Calculated properties

DFT-r2SCAN predicts that Ca3SeO6 (space group R-3, rhombohedral) has a unit cell volume (hexagonal axes, Z = 3) of 367.7 Å³.
DFT-PBE predicts that Li10Be2O7 (space group P-1) has a unit cell volume (Z = 1) of 156.9 Å³.
DFT-r2SCAN predicts that Mg3TiZn8 (space group P3m1, trigonal) has a unit cell volume (Z = 1) of 188.4 Å³.
rVV10 gives BaAsTe2F (space group C2/m, monoclinic) a unit cell volume (Z = 4) of 602.9 Å³.
DFT-r2SCAN gives Zr3Sn5O16 (space group Cmmm, orthorhombic) a unit cell volume of 595.7 Å³ and a number of atoms in the cell of 48.
DFT-r2SCAN gives Y2W2O7 (space group R3m, rhombohedral) a unit cell volume (hexagonal axes) of 807.2 Å³ and a number of atoms in the cell of 66.
r²SCAN+rVV10 gives Ba2MgZnBi4 (space group I-4m2, tetragonal) a unit cell volume of 523.8 Å³, a number of formula units Z of 2 and a volume per atom of 32.74 Å³.
DFT-PBEsol predicts that B2 PtAl (space group Pm-3m) has a unit cell volume (2 atoms) of 28.62 Å³.